{"formula": "CaO4Y2", "sg": "Cmcm", "xc": "DFT (PBEsol)", "volume of the unit cell [Å³]": 387.5, "number of formula units Z": 4}
{"formula": "Pb2CGe", "sg": "R3m", "xc": "r2SCAN meta-GGA", "unit-cell volume (hexagonal axes) [Å³]": 302.3, "number of atoms in the cell": 12, "volume per atom [Å³]": 25.19}
{"formula": "CdZn4SSe4", "sg": "Imm2", "xc": "Stillinger-Weber (force field)", "unit cell volume [Å³]": 462.9, "number of atoms in the cell": 20}
{"formula": "CdPSbSn", "sg": "R3m", "xc": "PET-OMat-S+D3(BJ) (machine-learned potential)", "unit cell volume (hexagonal axes, 12 atoms) [Å³]": 357.3}
{"formula": "S5Se3Ta4", "sg": "P3m1", "xc": "r2SCAN+D3(BJ)", "volume of the unit cell (12 atoms) [Å³]": 245.1}
{"formula": "BiSb2As", "sg": "Cm", "xc": "r2SCAN+rVV10", "cell volume (Z = 2) [Å³]": 241.9, "volume per atom [Å³]": 30.24}
{"formula": "Cs2S5", "sg": "P2_12_12_1", "xc": "r2SCAN+rVV10", "unit-cell volume (28 atoms) [Å³]": 874.4}
{"formula": "Ca2AuSi", "sg": "C2/m", "xc": "r2SCAN meta-GGA", "cell volume (16 atoms) [Å³]": 397.0}
{"formula": "B4Co2Lu4Ni11", "sg": "Cmmm", "xc": "DFT (PBE)", "volume of the conventional unit cell [Å³]": 547.3, "number of atoms in the cell": 42}
{"formula": "FeIn", "sg": "Cmmm", "xc": "SOGGA11", "unit-cell volume [Å³]": 231.3, "number of formula units Z": 6, "volume per atom [Å³]": 19.28}
{"formula": "Sc3TiNiPd3", "sg": "C2/c", "xc": "DFT (PBEsol)", "cell volume (32 atoms) [Å³]": 526.0}
{"formula": "Li2Sb", "sg": "P-62c", "xc": "r2SCAN meta-GGA", "cell volume V [Å³]": 356.9, "number of formula units Z": 6}
{"formula": "C4HfNb3", "sg": "Pm-3m", "xc": "r2SCAN meta-GGA", "cell volume V [Å³]": 92.24, "number of formula units Z": 1, "volume per atom [Å³]": 11.53}
{"formula": "Fe4PdZr", "sg": "F-43m", "xc": "OFR2", "unit cell volume [Å³]": 317.2, "number of formula units Z": 4}
{"formula": "Mo3SSe7W", "sg": "Pm", "xc": "rev-vdW-DF2", "unit cell volume [Å³]": 242.7, "number of formula units Z": 1}
{"formula": "GeMgO4Sn2", "sg": "Pm", "xc": "rVV10", "unit cell volume (Z = 1) [Å³]": 140.3}